At the r2SCAN+rVV10 level, monoclinic NpScBa2S6 in P21/c shows a mean electron mass of 3.40 m_e.

At the r2SCAN+rVV10 level, rhombohedral Na2KAsBr6 in R3 shows a calculated least direct gap of 3.52 eV.

According to r2SCAN+rVV10, orthorhombic ZnP2O4H4 in Pmma has a calculated widest gap near the Fermi level of 4.638 eV and a calculated gap between filled and empty levels of 4.638 eV.

At the r2SCAN+rVV10 with HSE06 band edges level, As on Ge's site in Ge3SeS2 in P21/m (site 2e at 0.34 0.25 0.83) (remark: further charges may be stable) shows a zero phonon line (hole capture at charge -1) of 0.59 eV, a relaxation energy (hole capture at charge -1) of 0.30 eV, a mean phonon energy (hole capture at charge -1) of 20 meV, a lower bound on the Huang Rhys factor (hole capture at charge -1) of 15.1 and a classical barrier to nonradiative capture (hole capture at charge -1) of 0.07 eV.

According to r2SCAN+rVV10, DyBr3 in C2/m has an energy of formation of -2.13 eV/atom. When DyBr3 (R-3) is measured, the formation enthalpy is -833.8 kJ/mol, or -2.16 eV/atom (298 K).

According to DFT-PBEsol, tetragonal Sn4CuAu4 in I-42m has a density of states within about 0.2 eV of the Fermi level of 0.437 states/eV per atom.

According to DFT-r2SCAN, monoclinic Au6Zr2Sc in C2/m has a resistivity times mean free path along worst axis of 28.2 ×10⁻¹⁶ Ω m².

At the r2SCAN+DMFT at 600 K with a fixed double counting level, orthorhombic Al9Co3Nd2 in Cmcm (remark: 4f levels left out) shows a magnetic ions' share of the states at the poorer edge of the gap by DMFT, taken as 0 if there is no gap or a wide band sets it of 0.00 %.